First-principles data

With DFT-r2SCAN, we obtain for Ca3Rh4Si4 (I-43m) (remark: metallic, and in good metals electrons carry most of the heat) a K/G of 2.38, a longitudinal sound velocity of 6.02 km s⁻¹, a sound velocity vT (shear mode) of 3.13 km s⁻¹, a mean acoustic wave velocity of 3.50 km s⁻¹, a ΘD of 394 K and a minimum lattice thermal conductivity of 0.98 W/mK. Calculations on AgPdF4 (P21/c) with DFT-r2SCAN yield an EFG Vzz (Ag) of 5.86 ×10²¹ V/m² and a quadrupole asymmetry parameter for silver of 0.88.